## hexagonal ScFe₃B₂ [#191]
r2SCAN with spin-orbit coupling in second variation results
orbital moment of the most magnetic atom in r2SCAN: 0.046 μB

## tetragonal Fe₃Co₅ [#123]
r2SCAN with spin-orbit coupling in second variation results
orbital moment of the most magnetic atom in r2SCAN: 0.051 μB